{"compound": "α-Ge2Mo", "method": "r²SCAN + spin-orbit coupling", "remark": "The undoped crystal's own electrons and holes change the coefficient by 10 μV/K or more up to 10²¹ per cm³ at 300 K, up to 10²¹ at 600 K and up to 10²¹ at 900 K, and the second set's often at heavier doping and lower temperature too. Those values, of which some even have their sign reversed, hang on the overlap, and on giving electrons and holes the same relaxation time", "thermoelectric power of the undoped crystal parallel to the c axis at 300 K [μV K⁻¹]": -6, "thermoelectric power of the undoped crystal parallel to the c axis at 600 K [μV K⁻¹]": -25, "thermoelectric power of the undoped crystal parallel to the c axis at 900 K [μV K⁻¹]": -50}
{"compound": "Pmmm KAuO2(011) on P42/mnm TiO2(110)", "method": "r²SCAN+rVV10 with HSE06 band edges", "valence band offset of KAuO2 with respect to TiO2 [eV]": 0.125, "conduction band offset of KAuO2 with respect to TiO2 [eV]": -0.350}
{"compound": "Ba8O64ReSe8V15", "space_group": "Pm", "method": "DFT (r2SCAN)", "remark": "the magnetic order is undecided", "net magnetization [μB/atom]": 0.0}
{"compound": "Si4C3Ge", "space_group": "I-42m", "method": "MN12-SX", "computed electronic band gap [eV]": 0.9}
{"compound": "AuCa2CuSb2", "space_group": "Pm", "method": "DFT (r2SCAN)", "density of states at the Fermi energy [per eV per atom]": 0.023}
{"compound": "Sc3Co3Ge2As", "space_group": "P-62m", "method": "DFT (r2SCAN)", "remark": "the magnetic order is undecided", "net magnetization [μB/atom]": 0.0}
{"compound": "PtC10N2H8Cl4", "space_group": "P-1", "method": "r²SCAN+rVV10", "energy above the ground-state hull [meV atom⁻¹]": 276, "cohesive energy (E_coh) [eV per atom]": 4.82, "volumetric mass density [g/cm3]": 2.50, "formation energy with SOC [eV per atom]": -0.148}
{"compound": "Pb2TiS3Se3", "space_group": "P3m1", "method": "r²SCAN+D3(BJ)", "softest optical mode frequency at q = 0 (negative if unstable) [cm^-1]": 16.62}
{"compound": "Se in place of Si at the interface of NiSi2(110) on Si(110)", "system": "1.59×10¹⁴ per cm²", "method": "hybrid DFT (HSE06)", "remark": "an idealized interface; the same calculation in r2SCAN failed its lab check", "n-type SBH [eV]": 0.33, "hole Schottky barrier height [eV]": 0.82}
{"compound": "BaSrZn2Sn2", "space_group": "P-3m1", "method": "DFT (r2SCAN)", "computed E_g (with SOC) [eV]": 0.00}
{"compound": "KO8S2Y", "space_group": "P-3", "method": "DFT (r2SCAN)", "energy above the ground-state hull [meV atom⁻¹]": 26, "cohesive energy (E_coh) [eV per atom]": 5.05, "volumetric mass density [g/cm3]": 2.85}
{"compound": "Al2O8Si2Sr", "space_group": "C2/c", "method": "DFT (r2SCAN)", "Si–O nearest-neighbor distance [Å]": 1.61, "Al–O nearest-neighbor distance [Å]": 1.73, "Sr–O nearest-neighbor distance [Å]": 2.45}
{"compound": "C5H8O5Zn", "space_group": "P21/c", "method": "hybrid DFT (HSE06)", "computed electronic band gap [eV]": 6.1}
{"compound": "Bi2Se3", "space_group": "P21/m", "method": "HSE06 + spin-orbit coupling", "intrinsic Seebeck coefficient at 600 K [μV K⁻¹]": -306, "intrinsic Seebeck coefficient at 900 K [μV K⁻¹]": -192}
{"compound": "Co5NbV4", "space_group": "P4/mmm", "method": "DFT (r2SCAN)", "N(E) within ~0.2 eV of E_F [states/eV per atom]": 1.143}
{"compound": "Ti2Ru3Ga", "space_group": "P4/mmm", "method": "DFT-PBEsol", "volume [Å³/atom]": 14}